With r2SCAN meta-GGA, we obtain for Sc7GeS5 (Cmcm) a 3p-projected electron count per S site in the occupied bands of 4.7 and an occupied S 3p band center relative to the Fermi level of -5.53 eV. With r2SCAN meta-GGA, we obtain for CuAu6Sn (C2/m) a 5p-projected electron count per Sn site in the occupied bands of 2.9 and an occupied Sn 5p band center relative to the Fermi level of -4.15 eV. Calculations on Pd2SbTe (P-6m2) with r2SCAN meta-GGA yield a 4d-projected electron count per Pd site in the occupied bands of 9.3, an occupied Pd 4d band center relative to the Fermi level of -3.34 eV, a 5s-projected electron count per Sb site in the occupied bands of 1.7, an occupied Sb 5s band center relative to the Fermi level of -9.56 eV, a 5p-projected electron count per Sb site in the occupied bands of 3.1 and an occupied Sb 5p band center relative to the Fermi level of -3.70 eV. Calculations on Ba3Ge2Bi (Pmc21) with r2SCAN meta-GGA yield a 5p-projected electron count per Ba site in the occupied bands of 6.0, an occupied Ba 5p band center relative to the Fermi level of -13.97 eV, a 4s-projected electron count per Ge site in the occupied bands of 1.6, an occupied Ge 4s band center relative to the Fermi level of -7.85 eV, a 4p-projected electron count per Ge site in the occupied bands of 3.5 and a 6s-projected electron count per Bi site in the occupied bands of 1.9. Calculations on C6H5FN2O (P21/c) with r2SCAN+rVV10 yield a 2p-projected electron count per N site in the occupied bands of 3.4, a barycentre of the filled part of the N 2p band referenced to the valence band edge Ev of -4.10 eV, a 2p-projected electron count per F site in the occupied bands of 5.3 and a barycentre of the filled part of the F 2p band referenced to the valence band edge Ev of -6.19 eV. Calculations on Fe3CoB4 (Pm) with r2SCAN meta-GGA yield a 3d-projected electron count per Fe site in the occupied bands of 6.7, an occupied Fe 3d band center relative to the Fermi level of -3.07 eV, a 3d-projected electron count per Co site in the occupied bands of 7.8, an occupied Co 3d band center relative to the Fermi level of -2.40 eV, a 2p-projected electron count per B site in the occupied bands of 2.7 and an occupied B 2p band center relative to the Fermi level of -5.74 eV. Calculations on RbHg2F8 (C2/m) with r2SCAN+rVV10 yield a 4p-projected electron count per Rb site in the occupied bands of 6.0, an occupied Rb 4p band center relative to the Fermi level of -7.68 eV, a 5d-projected electron count per Hg site in the occupied bands of 9.3, an occupied Hg 5d band center relative to the Fermi level of -6.46 eV, a 2p-projected electron count per F site in the occupied bands of 5.6 and an occupied F 2p band center relative to the Fermi level of -2.92 eV. With r2SCAN meta-GGA, we obtain for Sm3Ir4Sn13 (Pm-3n) a 5d-projected electron count per Sm site in the occupied bands of 2.2, an occupied Sm 5d band center relative to the Fermi level of -2.92 eV, a 5d-projected electron count per Ir site in the occupied bands of 8.2, an occupied Ir 5d band center relative to the Fermi level of -3.17 eV, a 5s-projected electron count per Sn site in the occupied bands of 1.4 and an occupied Sn 5s band center relative to the Fermi level of -7.51 eV. Calculations on Y2Ru4IrB4 (Fmmm) with r2SCAN meta-GGA yield a 4d-projected electron count per Y site in the occupied bands of 1.8, an occupied Y 4d band center relative to the Fermi level of -2.62 eV, a 4d-projected electron count per Ru site in the occupied bands of 7.3, an occupied Ru 4d band center relative to the Fermi level of -2.70 eV, a 5d-projected electron count per Ir site in the occupied bands of 7.8 and an occupied Ir 5d band center relative to the Fermi level of -3.28 eV. With r2SCAN meta-GGA, we obtain for Ba3Ir2O7 (I4/mmm) a 5p-projected electron count per Ba site in the occupied bands of 5.9, an occupied Ba 5p band center relative to the Fermi level of -12.08 eV, a 5d-projected electron count per Ir site in the occupied bands of 6.7, an occupied Ir 5d band center relative to the Fermi level of -3.87 eV, a 2p-projected electron count per O site in the occupied bands of 5.0 and an occupied O 2p band center relative to the Fermi level of -3.87 eV. With r2SCAN meta-GGA, we obtain for TiRhPdIn (F-43m) a 5s-projected electron count per In site in the occupied bands of 1.1, an occupied In 5s band center relative to the Fermi level of -6.78 eV, a 5p-projected electron count per In site in the occupied bands of 2.4 and an occupied In 5p band center relative to the Fermi level of -3.51 eV. With r2SCAN meta-GGA, we obtain for SrPdCuSb2 (P4/nmm) a 5p-projected electron count per Sb site in the occupied bands of 3.9 and an occupied Sb 5p band center relative to the Fermi level of -3.26 eV. Calculations on LaRuZn11 (C2/m) with r2SCAN meta-GGA yield a 5d-projected electron count per La site in the occupied bands of 3.2, an occupied La 5d band center relative to the Fermi level of -2.25 eV, a 4f-projected electron count per La site in the occupied bands of 0.2, an occupied La 4f band center relative to the Fermi level of -1.69 eV, a 4d-projected electron count per Ru site in the occupied bands of 8.0 and an occupied Ru 4d band center relative to the Fermi level of -2.06 eV. With r2SCAN+U, we obtain for FeHPO4 (Pnma) a 2p-projected electron count per O site in the occupied bands of 5.1 and a barycentre of the filled part of the O 2p band referenced to the valence band edge Ev of -4.42 eV. With r2SCAN meta-GGA, we obtain for La3Ir2Ga3 (Cmcm) a 5d-projected electron count per La site in the occupied bands of 2.1, an occupied La 5d band center relative to the Fermi level of -2.29 eV, a 4f-projected electron count per La site in the occupied bands of 0.2, an occupied La 4f band center relative to the Fermi level of -1.62 eV, a 5d-projected electron count per Ir site in the occupied bands of 8.0 and an occupied Ir 5d band center relative to the Fermi level of -2.59 eV. With r2SCAN+U, we obtain for Ca3Ge3V2O12 (P-1) a 4s-projected electron count per Ge site in the occupied bands of 0.5, a barycentre of the filled part of the Ge 4s band referenced to the valence band edge Ev of -8.66 eV, a 4p-projected electron count per Ge site in the occupied bands of 1.0, a barycentre of the filled part of the Ge 4p band referenced to the valence band edge Ev of -5.81 eV, a 3d-projected electron count per V site in the occupied bands of 3.1 and a barycentre of the filled part of the V 3d band referenced to the valence band edge Ev of -2.23 eV.